DFT results

With r²SCAN, we obtain for ScAgAuAl intermetallic (F-43m, cubic) an E_f of -0.56 eV per atom. Calculations on Ba2Mg6Ag3 (P-62m) with r²SCAN yield an E_f of -0.10 eV per atom.